compound & symmetry & theory & result & experimental value \\
\hline
InICl₂ & C2/m & r2SCAN+rVV10 & hull distance 2 meV atom⁻¹; energy of cohesion 2.86 eV per atom; D_calc 4.22 g/cc; SOC-corrected formation energy -1.172 eV per atom & - \\
C4H3BrClN3 & P21/c & r2SCAN+rVV10 & hull distance 211 meV atom⁻¹; energy of cohesion 4.66 eV per atom; D_calc 2.24 g/cc & - \\
Sr3GaSb3 & Cmce & r2SCAN+rVV10 & hull distance 5 meV atom⁻¹; energy of cohesion 3.52 eV per atom; D_calc 4.90 g/cc; SOC-corrected formation energy -1.061 eV per atom & Sr3GaSb3 (monoclinic, P21/c): density 4.92 g/cm³ (from X-ray cell) \\
C₁₀H₁₂CoN₂O₆S & C2/c & r2SCAN+rVV10 & hull distance 180 meV atom⁻¹; energy of cohesion 4.85 eV per atom; D_calc 1.89 g/cc & - \\
K2Se2O5 & P1 & r2SCAN & hull distance 39 meV atom⁻¹; energy of cohesion 3.66 eV per atom; D_calc 2.82 g/cc & - \\
PuSr₂RbO₅ & Immm & r2SCAN & hull distance 17 meV atom⁻¹; energy of cohesion 5.30 eV per atom; D_calc 6.06 g/cc; SOC-corrected formation energy -2.912 eV per atom & - \\
C₂₄H₂₄I₂S₂Si₂ & P1̄ & r2SCAN+rVV10 & hull distance 172 meV atom⁻¹; energy of cohesion 4.85 eV per atom; D_calc 1.84 g/cc; SOC-corrected formation energy -0.037 eV per atom & - \\
Ag₂BaSe₂ & P3̄m1 & r2SCAN+rVV10 & hull distance 18 meV atom⁻¹; energy of cohesion 3.82 eV per atom; D_calc 6.48 g/cc & - \\
ScCeRbSe₅ & Cmcm & r2SCAN+rVV10 & hull distance 0.0 meV atom⁻¹; energy of cohesion 4.54 eV per atom; D_calc 5.02 g/cc & - \\
VYN₂ & P6₃/mmc & r2SCAN & hull distance 282 meV atom⁻¹; energy of cohesion 5.97 eV per atom; D_calc 6.21 g/cc & - \\
ReWScRa₄O₁₂ & R3m & r2SCAN & hull distance 0.0 meV atom⁻¹; energy of cohesion 5.99 eV per atom; D_calc 8.89 g/cc; SOC-corrected formation energy -2.855 eV per atom & - \\
TiCu₃LiS₄ & P4̄3m & r2SCAN & hull distance 0.0 meV atom⁻¹; energy of cohesion 4.28 eV per atom; D_calc 3.78 g/cc & - \\
Na2Sb4O7 & C2/c & r2SCAN & hull distance 0.0 meV atom⁻¹; energy of cohesion 4.05 eV per atom; D_calc 4.49 g/cc; SOC-corrected formation energy -1.559 eV per atom & density 4.58 g/cm³ \\
MnUSe3 & Cmcm & r2SCAN & hull distance 7 meV atom⁻¹; energy of cohesion 4.57 eV per atom; D_calc 7.60 g/cc; SOC-corrected formation energy -1.313 eV per atom & density 7.63 g/cm³ (orthorhombic, X-ray density) \\
NaLiNpO4 & Imma & r2SCAN+U & hull distance 43 meV atom⁻¹; D_calc 5.86 g/cc & - \\
MnLu₂Se₄ spinel & - & r2SCAN+rVV10 & hull distance 9 meV atom⁻¹; energy of cohesion 5.10 eV per atom; D_calc 6.55 g/cc & - \\